First-principles data

Within GW (G₀W₀@r2SCAN), F2NiO6S2 (space group P-3) is found to have a calculated direct band gap of 7.16 eV, a calculated band gap with SOC of 7.12 eV, a magnitude of the valence-band-edge exchange splitting of 0.37 eV, an absolute energy difference between the majority- and minority-spin CBMs of 1.04 eV, a QP weight at the VBM of 0.74 and a quasiparticle residue at the bottom of the conduction band of 0.71.
Ba3Lu2S6 (space group I4/mmm) was studied in DFT-PBEsol, where its bulk modulus B equals 51 GPa.
Within HSE06+SOC, holes in the valence band of As2Ba2Mg (space group Cmc21) is found to have a Seebeck coefficient (1e+18 cm⁻³ doping, 600 K) of 568 μV/K, a Seebeck coefficient (1e+19 cm⁻³ doping, 600 K) of 373 μV/K, a Seebeck coefficient (1e+20 cm⁻³ doping, 600 K) of 199 μV/K and a Seebeck coefficient (1e+21 cm⁻³ doping, 600 K) of 72 μV/K.
CaSc4Tb3Te8 (space group R-3m) was studied in DFT-r2SCAN (remark: 4f moments left out), where its magnetic moment equals 0.00 Bohr magnetons per atom.